According to r²SCAN+rVV10, CsYbS2 (#166) has a S quadrupolar coupling magnitude of 2.90 MHz and a highest NQR transition frequency for S of 1.45 MHz.
According to r²SCAN+rVV10 with HSE06 band edges, the orthorhombic CaZrO3(100)/cubic antiperovskite Na3OCl(110) interface has an E_v(CaZrO3) - E_v(Na3OCl) of -1.43 eV and an E_c(CaZrO3) - E_c(Na3OCl) of 0.54 eV.
At the r²SCAN with spin–orbit coupling level, CB electrons in Ba5Au2O8 (#139) shows a thermoelectric power at 600 K and a carrier density of 1e+18 cm⁻³ of -532 μV/K, a thermoelectric power at 600 K and a carrier density of 1e+19 cm⁻³ of -336 μV/K, a thermoelectric power at 600 K and a carrier density of 1e+20 cm⁻³ of -156 μV/K and a thermoelectric power at 600 K and a carrier density of 1e+21 cm⁻³ of -39 μV/K.
At the r²SCAN+rVV10 level, Cs3Tb2TmS6 (#12) (remark: 4f levels left out) shows an energy above the hull (EAH) of 4 meV atom⁻¹ and a crystallographic density D_x of 5.25 g/cm^3.
According to DFT (r2SCAN), AlAs(001) with a ScSn2 overlayer has a specific interfacial energy of 0.16 J/m2.
At the hybrid DFT (HSE06) level, BiMn2O6 (P-31m) (temperature: 300) shows a 4ph share of the total scattering rate of heat-carrying phonons at room temperature (HSE06 phonon BTE) of 10.5 % and a cutoff MFP giving half of the total lattice thermal conductivity at room temperature by the BTE with the HSE06 hybrid functional of 23.5 nm.
At the rev-vdW-DF2 level, GaAl(NH3)Se3 (#4) shows an energy of exfoliation of 25.3 meV Å⁻².
At the DFT (r2SCAN) level, YAgIn (#62) shows a bare plasma frequency ω_pl of 3.70 eV, a root-mean-square Fermi velocity of 5.22 ×10⁵ m/s, a bulk resistivity × electron mean free path of 19.5 ×10⁻¹⁶ Ω m², a min. plasma freq. of 3.18 eV, a largest principal plasma frequency of 4.00 eV and a ρ_0λ along the best axis of 16.6 ×10⁻¹⁶ Ω m².
At the hybrid DFT (HSE06) level, TaNi2Al (Fm-3m) (-0.5% biaxial strain in the (001) plane) shows a volume of 13.0 Å^3/atom.
According to DFT (r2SCAN), silver selenate (Ag2SeO4) (#70) has an O quadrupolar coupling magnitude of 10.5 MHz and a highest NQR transition frequency for O of 3.13 MHz.
At the DFT (r2SCAN) level, CaCu2Al2 (#129) shows a maximum ρλ over the transport axes of 20.3 ×10⁻¹⁶ Ω m².
According to DFT (r2SCAN), V6CrGe (#200) has a slope of ln(magnetic moment) vs. ln(volume) of 4.60 and a bulk modulus (K) of 179 GPa.